DFT results

crystal; space group; system; lab value; functional; remark; result
SrCaHf2O6; P4/mmm, #123; -; -; DFT-PBEsol; doubtful; harmonic average of the effective mass of holes over crystal directions 1.224 mₑ
Ba3CaW2O6F8; P1, #1; -; -; DFT-r2SCAN; doubtful; harmonic average of the effective mass of holes over crystal directions 4.829 mₑ
Y2Tl2SSe3; P3m1, #156; -; -; DFT-r2SCAN; -; harmonic average of the effective mass of holes over crystal directions 0.314 mₑ
CS2 (carbon disulfide); P42/mnm, #136; pressure: 0.5 GPa; -; mBJ; doubtful; harmonic average of the effective mass of holes over crystal directions 1.193 mₑ
Ba4Ca2SnGeTe8; C2/m, #12; -; -; DFT-r2SCAN; doubtful; harmonic average of the effective mass of holes over crystal directions 0.695 mₑ
Sc2VAsO8; I-4, #82; -; -; DFT-r2SCAN; doubtful; harmonic average of the effective mass of holes over crystal directions 2.530 mₑ
RbCaClBr2; Cmcm, #63; -; -; DFT-PBEsol; -; "harmonic average of the effective mass of holes over crystal directions 1.202 mₑ; Voigt–Reuss–Hill shear modulus 10.68 GPa; Hill-averaged Young's modulus 27.50 GPa; Poisson's ratio (Voigt–Reuss–Hill average) 0.287; polycrystalline longitudinal sound velocity 3.244 km/s"
Rb2ZnHgF6; Fm-3m, #225; -; -; DFT-PBEsol; doubtful; harmonic average of the effective mass of holes over crystal directions 0.926 mₑ
LuAuTe2; R-3m; -; -; DFT-r2SCAN; -; harmonic average of the effective mass of holes over crystal directions 0.298 mₑ
As5P; -; 2D sheet, ε_biax = +0.75% in plane; -; DFT-PBEsol; -; "harmonic average of the effective mass of holes over crystal directions 0.106 mₑ; strain energy per atom 1.046 meV atom⁻¹; mean normal membrane stress (tension positive) 0.576 N/m"
AuBiS2; R-3m, #166; -; -; DFT-PBEsol; -; "harmonic average of the effective mass of holes over crystal directions 0.552 mₑ; Voigt–Reuss–Hill shear modulus 8.91 GPa; Hill-averaged Young's modulus 25.28 GPa; elastic stiffness constant C11 53.52 GPa; elastic stiffness constant C12 33.02 GPa"
BaSrHfS4; Cmmm, #65; (001) biaxial strain, ε∥ = +1%, ε⊥ = 0; -; r²SCAN+SOC; doubtful; harmonic average of the effective mass of holes over crystal directions 0.901 mₑ
Ga4B3As7; R3; -; -; DFT-r2SCAN; -; harmonic average of the effective mass of holes over crystal directions 0.189 mₑ
CuSc3P2Te2; P-4m2, #115; -; -; DFT-PBEsol; doubtful: the gap is so narrow that the bands may be inverted; harmonic average of the effective mass of holes over crystal directions 1.232 mₑ
NaHSe; I4mm; -; -; rev-vdW-DF2; doubtful; harmonic average of the effective mass of holes over crystal directions 1.060 mₑ
LiSbSe2; R-3m, #166; -; -; GAM; doubtful; harmonic average of the effective mass of holes over crystal directions 0.760 mₑ
CdMnTe2; Cm; +2% biaxial strain in the (001) plane, other dimensions held; -; DFT-PBEsol; doubtful; harmonic average of the effective mass of holes over crystal directions 0.355 mₑ
lithium niobate-type magnesium titanate; -; +0.75% strain applied along the [1-100] axis; -; DFT-r2SCAN; -; "harmonic average of the effective mass of holes over crystal directions 2.016 mₑ; strain energy per atom 0.454 meV atom⁻¹; applied uniaxial stress (σ > 0 for tension) 1.900 GPa"
CdZrO3; Pnma; -; -; DFT-r2SCAN; doubtful; harmonic average of the effective mass of holes over crystal directions 4.551 mₑ
M'-type yttrium tantalate; -; -; -; DFT-PBEsol; -; harmonic average of the effective mass of holes over crystal directions 1.833 mₑ
HfGeO4 (hafnium germanate); P21212, #18; -; -; AM05; -; harmonic average of the effective mass of holes over crystal directions 1.558 mₑ
AuAlS2; C2/c, #15; -; -; DFT-PBEsol; -; "harmonic average of the effective mass of holes over crystal directions 0.409 mₑ; Voigt–Reuss–Hill shear modulus 37.70 GPa; Hill-averaged Young's modulus 98.32 GPa; Poisson's ratio (Voigt–Reuss–Hill average) 0.304; polycrystalline longitudinal sound velocity 4.559 km/s"
KGeP; P3m1, #156; -; -; MS2; -; harmonic average of the effective mass of holes over crystal directions 0.423 mₑ
8H-SiC; P63mc; -0.8% biaxial strain in the (11-20) plane; unstrained SiC (6H, P63mc): hole mass = 1 m_e; TASK; -; harmonic average of the effective mass of holes over crystal directions 0.548 mₑ